DFT results

[r2SCAN+rVV10 with HSE06 band edges] Ba3As14 (P21/c, #14), Ge-on-As substitution (Ge_{As}), 4e position (0.29, 0.5, 0.19), grown under conditions most conducive to this defect (remark: further charges may be stable): defect formation energy at mid-gap = 0.51 eV
[r2SCAN meta-GGA] KPt2Hg4 (P4/mmm, #123): B_0 = 45 GPa
[SevenNet-0 (machine-learned potential)] MnFeNi (Imm2): lowest ω_opt(Γ) (< 0 if imaginary) = 117.7 cm^-1
[r2SCAN meta-GGA] Bi3(TeO6)(BO3) (P63, #173): conduction-band density-of-states effective mass = 0.61 m0, effective density of states at the conduction band edge at room temperature = 1.2e+19 cm⁻³, energy separation to the next conduction band = 0.38 eV, effective mass of holes = 1.3 m0, valence band DOS mass = 2.0 m0, N_v at room temperature = 6.9e+19 cm⁻³
[HSE06 hybrid DFT] Cs2ZnClI3 (Immm, #71): calculated band gap = 2.74 eV
[GGA-PBEsol] ceria (CeO2) (Fm-3m), +2.4% uniaxial strain along [110]: lowest ω_opt(Γ) (< 0 if imaginary) = 263.3 cm^-1
[r2SCAN meta-GGA] ScPt (Cmcm): reflectance at a wavelength of 450 nm = 52 %, reflectance at a wavelength of 550 nm = 50 %, reflectance at a wavelength of 633 nm = 53 %, reflectance at a wavelength of 650 nm = 53 %
[HSE06 hybrid DFT] CuGa3Bi2Se2 (P-4m2, #115): calculated band gap = 0.00 eV
[r2SCAN+rVV10] MnTeBr (Pmmn, #59): Fermi-level DOS including spin-orbit effects = 0.43 per eV per atom
[r2SCAN+rVV10] Au(111) on top of polar orthorhombic hafnia-structured ZrO2(210) (remark: this method failed a lab check: a work of adhesion's change between two substrates): interface separation energy = 0.90 J m⁻², adhesion work (no more than twice the surface energy of the metal) = 0.90 J m⁻², equilibrium wetting angle θ_eq = 105 deg
[r2SCAN meta-GGA] ordered LaNiAs0.5P0.5 (P-6m2, #187): average Bader volume of La = 21.1 Å3, average Bader volume of Ni = 15.8 Å3, average Bader volume of As = 23.2 Å3, average Bader volume of P = 22.0 Å3
[r2SCAN meta-GGA] La2Pt4Zn3In (P-4m2, #115): Fermi-level density of states = 0.47 per eV per atom
[r2SCAN+U] Ca2TaMoO6 (P21/c, #14), for T = 300 K: lattice thermal conductivity along the a axis = 6.5 W/mK, lattice thermal conductivity along the b axis = 6.1 W/mK, κ_lat (c axis) = 6.5 W/mK
[r2SCAN+rVV10] amorphous Ta41Hf27Zr27Al5 oxide (remark: a learned potential made the glass): glass-limit thermal conductivity at room temperature from Cahill's formula = 0.90 W/mK, high-temperature amorphous limit of thermal conductivity (Cahill–Pohl) = 0.99 W/mK, longitudinal speed of sound = 4.71 km/s, v_T = 2.47 km/s
[HSE06 hybrid DFT] BiCdS2Br (C2/m), O on Br's site: (1+/3+) transition level above the valence band = 0.83 eV, (1+/3+) transition level below the conduction band = 1.75 eV, (1-/1+) transition level above the valence band = 1.11 eV, (1-/1+) transition level below the conduction band = 1.47 eV
[r2SCAN meta-GGA] CuAu5 (Cmmm, #65): ε′(633 nm) = -8.5, imaginary part of the dielectric function at 633 nm = 4.9